First-principles data

- Ba4OSe3 [R-3m]: r2SCAN (remark: without LO-TO splitting) maximum zone-center phonon frequency (no LO-TO splitting) 272 cm⁻¹
- Nb3TeBr3Cl4 [P3m1]: r²SCAN + SOC bandgap (r2SCAN, SOC included) 0.93 eV